HSE06 hybrid DFT predicts that a C8H4N4O2Pb(111) slab (#20) (H-terminated, with N beneath, from the bulk band edges) has a surface electron affinity of 2.66 eV.

r2SCAN meta-GGA predicts that Ba2Zn3Ga (#69) has an elastic constant (C44) of 11.7 GPa, an elastic constant (C55) of 12.9 GPa and an elastic constant (C66) of 5.3 GPa.

r2SCAN meta-GGA gives a random alloy of Ru0.75Ge0.25O2 (#136) a mean nearest neighbour distances (Ru–O) of 1.97 Å and a mean nearest neighbour distances (Ge–O) of 1.91 Å.

r2SCAN+rVV10 gives PtAsS4 (C2/m) (at 300 K) a median speed (heat carriers along the best direction) of 2.6 km/s and a median lifetime (heat carriers along the best direction) of 11 ps.

r2SCAN meta-GGA gives a neutral H interstitial in D019 Mg3Y (P63/mmc) (24-atom cell) a density of states within about 0.4 eV of the Fermi level of 0.641 states/eV per atom.

r2SCAN+rVV10 shifted to the HSE06 gap gives SmYS2Br2 (Pmm2) (remark: 4f levels left out) an onset of direct absorption at 1 per μm of 4.10 eV, a theoretical onset above band gap of 0.35 eV, an onset of direct absorption at 10 per μm of 4.28 eV, a direct absorption at 589 nm of 0.00 per μm and an efficiency of an ideal solar cell 0.5 μm thick by direct absorption of 0.0 %.

r2SCAN meta-GGA predicts that CaNiCu (Cm) has an interband ε2 (3 eV) of 8.3 and an interband ε2 (5 eV) of 4.3.

r2SCAN meta-GGA predicts that the (0001) surface of Ag3Sn (P63/mmc) (4.7 Å film) has a mean distance to the nearest neighbour of 2.947 Å, a distance between the film's outermost nuclei of 2.406 Å and a shortest distance between two atoms of 2.947 Å.